Computed values

Formula & Space group & Theory & Result \\
\hline
orthorhombic Pd$_2$Ag$_5$Ga & Pbam & DFT-r2SCAN & electron occupation of the 4p subshell per gallium atom 2.3; centre of gravity of the occupied Ga 4p states with respect to the Fermi energy -3.69 eV \\
SrAgSn4 & P21/m & DFT-r2SCAN & Drude plasma frequency 4.69 eV; square root of the mean-square Fermi velocity 7.72 ×10⁵ m/s; ρλ 18.2 ×10⁻¹⁶ Ω m²; smallest principal plasma frequency 4.61 eV; maximum plasma frequency 4.86 eV; product of resistivity and electron mean free path along the most favourable axis 17.6 ×10⁻¹⁶ Ω m² \\